First-principles data

According to DFT (r2SCAN), Rh3SbTe [Pmc2_1, No. 26] has an enthalpy of formation of -0.35 eV per atom.

At the DFT (PBEsol) level, BaPb3Sb2O [I4mm, No. 107] shows an enthalpy of formation of -0.62 eV per atom.

According to r²SCAN+U, Ca2NiNb2O8 [C2/c, No. 15] has an enthalpy of formation of -2.86 eV per atom.

According to DFT (r2SCAN), AgCd2GaO4 [Ama2, No. 40] has an enthalpy of formation of -1.22 eV per atom.

According to rev-vdW-DF2, ordered Mg0.5Hg0.25Zn0.25Se [P3m1, No. 156] (remark: doubtful: it includes the strain energy of another functional's geometry) has an enthalpy of formation of -0.79 eV per atom.

According to DFT (r2SCAN), HoGa [Pm-3m] has an enthalpy of formation of -0.65 eV per atom.

At the PET-MAD-S 1.6 (machine-learned potential) level, KPtF3 [Pm-3m, No. 221] shows an enthalpy of formation of -1.79 eV per atom.

According to PET-OMat-S (machine-learned potential), ScGaInBN4 [Pm, No. 6] has an enthalpy of formation of -0.57 eV per atom.

According to r²SCAN+rVV10, CoScVS4 [C2/m, No. 12] has an enthalpy of formation of -1.31 eV per atom.

At the DFT (r2SCAN) level, MgHf2Ta4N8H2 [P-3m1] shows an enthalpy of formation of -1.30 eV per atom.

According to DFT (r2SCAN), NiPt8Cu2 [C2/m] has an enthalpy of formation of -0.10 eV per atom.

At the MS-PBEl level, ZrTiMoCu [F-43m, No. 216] shows an enthalpy of formation of -0.08 eV per atom.

At the MACE-MPA-0 (machine-learned potential) level, CsNa2P [R3m, No. 160] shows an enthalpy of formation of -0.27 eV per atom.

According to BEEF-vdW, Mg3Sn5O13 [P-1, No. 2] has an enthalpy of formation of -1.92 eV per atom.

According to MACE-MPA-0 (machine-learned potential), MgY2HfO6 [R-3, No. 148] has an enthalpy of formation of -3.45 eV per atom.

At the DFT (r2SCAN) level, LaMgCoGa2 [P4/mmm, No. 123] shows an enthalpy of formation of -0.36 eV per atom.

At the DFT (r2SCAN) level, ordered HgSe0.2Te0.8 [I-4, No. 82] shows an enthalpy of formation of -0.21 eV per atom.

At the DFT (PBEsol) level, Lu2BiTe [R-3m, No. 166] shows an enthalpy of formation of -0.95 eV per atom.

According to DFT (r2SCAN), Li2Mn4GaGe [P4/mmm] has an enthalpy of formation of -0.18 eV per atom.

At the DFT (r2SCAN) level, BaScHO2 [P3_221, No. 154] shows an enthalpy of formation of -2.74 eV per atom.

According to r²SCAN+D4, pilsenite (Bi4Te3) [R-3m, No. 166] has an enthalpy of formation of -0.20 eV per atom.

According to DFT (r2SCAN), Mg2Pd9Te [P4/mmm] has an enthalpy of formation of -0.38 eV per atom.

At the r²SCAN+rVV10 level, CeAg2I8 [C2/m] shows an enthalpy of formation of -0.64 eV per atom.

According to DFT (r2SCAN), Ag3SO4 [Fm-3m, No. 225] has an enthalpy of formation of -0.90 eV per atom.

According to DFT (r2SCAN), vimsite (CaB2O2(OH)4) has an enthalpy of formation of -2.07 eV per atom.

At the DFT (r2SCAN) level, Ta5Nb2Te [P4/nmm, No. 129] shows an enthalpy of formation of -0.12 eV per atom.

At the DFT (r2SCAN) level, Pd13Be11Ga2 [Immm, No. 71] shows an enthalpy of formation of -0.56 eV per atom.

At the PBE+D3 level, LiEuPSe4 [Ama2, No. 40] shows an enthalpy of formation of -0.92 eV per atom.

According to AM05, LiO2I [C2/c] (remark: doubtful: it includes the strain energy of another functional's geometry) has an enthalpy of formation of -0.79 eV per atom.

According to DFT (r2SCAN), MgVB4 [P6/mmm, No. 191] has an enthalpy of formation of -0.48 eV per atom.

According to DFT (r2SCAN), Cs2HgPb [Cmcm, No. 63] has an enthalpy of formation of -0.33 eV per atom.

When CaAl2O4 (P21/c) is measured, the formation enthalpy is -2326.3 kJ/mol (298.15 K). At the DFT (PBEsol) level, CaAl2O4 [P6322] shows an enthalpy of formation of -2.95 eV per atom.